Simulation summary

* Zr4AsN2S (P-6m2): DFT-r2SCAN formation energy -1.7 eV per atom
* LiPaSnSe4 (Imma): r²SCAN+rVV10 energy above hull 42 meV/atom, cohesive energy 4.42 eV/atom, density 5.52 g/cm³, formation energy with spin-orbit coupling -1.174 eV/atom
* In0.0625Al0.9375Sb/In0.5Ga0.5As0.4375Sb0.5625 on GaSb(001): HSE06 + spin-orbit coupling electron barrier from the first layer into the second -0.928 eV, hole barrier from the first layer into the second -0.170 eV, calculated first layer's gap 1.402 eV, calculated second layer's gap 0.305 eV
* Ce5Rh4 (Pnma): DFT-r2SCAN formation energy -0.7 eV per atom
* CuAuGa2O4 (P-6m2), H_i: DFT-HSE06 transition level above valence band (+1/0) 0.86 eV, transition level below conduction band (+1/0) 0.64 eV
* Ca6Al7O16F (I-42d): DFT-r2SCAN electron mass (in the ab plane) 0.56 m_e, electron mass (along c) 0.58 m_e
* Sr2VN3 (Cmce): r²SCAN shifted to the HSE06 gap refractive index at 589 nm (along a) 2.76, refractive index at 589 nm (along b) 2.66, refractive index at 589 nm (along c) 2.71
* blossite (Cu2V2O7): DFT-r2SCAN electron density of states mass 14 m_e, effective density of conduction states at 300 K 1.4e+21 per cm³, distance to the next conduction band of its spin 0.00 eV, hole mass 8.0 m_e, hole density of states mass 10 m_e, effective density of valence states at 300 K 8.1e+20 per cm³
* Ca2YTe3 (Immm): r²SCAN+rVV10 colour CIELAB (L*) 47, colour CIELAB (a*) -1, colour CIELAB (b*) -13, colour CIELAB (C*) 13
* CsMn(CO3)2 (P-1): DFT-HSE06 calculated band gap 3.0 eV
* NaGeNbO5 (P2_1/c): DFT-r2SCAN bulk modulus 81 GPa
* Co24Pt5 (I4/m): DFT-r2SCAN density 11.66 g/cm³, cohesive energy 4.92 eV/atom, states at Fermi level 0.85 per eV per atom
* SiF4 (I-43m): r²SCAN+rVV10 energy above hull 0.0 meV/atom, cohesive energy 5.07 eV/atom, density 2.40 g/cm³; vs experimental value: density 2.18 g/cm³
* Na3Ca2PaO6 (C2/m): DFT-HSE06 calculated band gap 5.5 eV
* CaAsN (P21/m): DFT-r2SCAN shear modulus (Hill average) 36.71 GPa, Young's modulus (Hill average) 93.13 GPa, Poisson's ratio (Hill average) 0.269, longitudinal speed of sound in a polycrystal 5.460 km/s, transverse speed of sound in a polycrystal 3.071 km/s, elastic Debye temperature 385.7 K
* C26H22N2O10S2 (P-1): r²SCAN+rVV10 electron mass (at 6° from a) 13 m_e, electron mass (at 7° from the normal to the ac plane) 49 m_e